NaClO4·H2O [C2/c] / r²SCAN / hole effective mass along [010] 3.5 m0 / valence-band hole effective mass at an angle of 19° to the reciprocal axis a* 15 m0
SrGe2O3S2 [P2_1/c] / r²SCAN / hole effective mass along [010] 3.2 m0 / effective hole mass along a direction tilted 5° from the normal to the a–b plane 6.4 m0 / hole effective mass at 5° from the a axis 12 m0
NaTl2F3 (sodium thallium fluoride) [Immm] / r2SCAN+rVV10 / hole eff. mass (a direction) 0.34 m0 / hole effective mass along [010] 0.49 m0 / hole effective mass along c 25 m0
Na3In3IrO8 [R-3m] / r²SCAN / valence-band hole effective mass within the ab plane 3.2 m0 / hole effective mass along c 34 m0